Crystal; Symmetry; System; Functional; Magnetic-ion contribution to the states at the poorer edge of the DMFT gap (0 if there is no gap or a wide band sets it) [%]; Electronic heat capacity coefficient by DMFT [mJ/(mol K²)]
PbTcO4; I41/a; double counting: following, kelvin: 600; PBEsol+DMFT at 600 K; 0.0; 17.4
VSeI; P21/m; double counting: following, kelvin: 600; PBEsol+DMFT at 600 K; 0.0; 49.2
hollandite-type Ru4KO8; -; -; PBEsol+DMFT at 600 K; 0.0; 40
nickel cobalt selenide (NiCoSe2); No. 115; double counting: fixed, kelvin: 600; PBEsol+DMFT at 600 K with a fixed double counting; 0.0; 24.0